Task: estimate the PBEsol result for Hf$_{12}$Pb$_5$B$_6$Bi$_4$ in P$\bar{6}$2m.
Answer: unit-cell volume 561.3 Å³, number of formula units Z 1 and volume per atom 20.79 Å³

Task: estimate the SevenNet-l3i5 (machine-learned potential) result for Mg$_3$ZnO$_4$ in Pm$\bar{3}$m.
Answer: unit-cell volume 78.32 Å³ and number of formula units Z 1

Q: What does r2SCAN give for LiHgBi in F$\bar{4}$3m?
A: The unit-cell volume is 327.4 Å³ and the number of formula units Z is 4.

Q: What does PBEsol give for GaAl$_2$Sb$_3$ in Cm?
A: The unit-cell volume is 698.0 Å³ and the number of atoms in the cell is 24.